DFT results

Crystal & Symmetry & System & Theory & Remark & Result \\
\hline
C₇H₁₁NO₅ & P1̄ & uniaxial strain ∥ [010]: +2%, transverse dimensions constant & rVV10 & doubtful & mean electron effective mass 7.27 electron masses \\
Ga₂Ta₃TiC₂ & P3m1 & - & r²SCAN & - & interband ε2 (0.5 eV) 53; interband ε2 (0.75 eV) 28; interband ε2 (1 eV) 25; interband ε2 (1.25 eV) 28; interband ε2 (1.5 eV) 22; interband ε2 (2 eV) 17 \\
Cs2Co3(N3)8 & P21/c & - & r²SCAN & - & mean Bader basin volume (Cs) 37.0 Å³; mean Bader basin volume (Co) 9.4 Å³; mean Bader basin volume (N) 14.0 Å³ \\
AlSc₂ & P6₃/mmc & - & r2SCAN+rVV10 & - & net magnetic moment 0.3 μB per atom \\
ordered HgSe₀.₅S₀.₅ & P4̄m2 & 3/3 superlattice & r²SCAN & - & volume 28 Å³ per atom \\
SnCaSr & P4/nmm & - & HSE & - & calculated band gap 0.6 eV \\
SiO₂(101) [I4̄2d] grown on hexagonal perovskite Ba₅Ta₄O₁₅(0001) & - & - & r2SCAN+rVV10 & - & shortest distance across 2.71 Å \\
Ga₇Sr₂Ge & P4mm & - & r2SCAN+rVV10 & - & net magnetic moment 0.0 μB per atom \\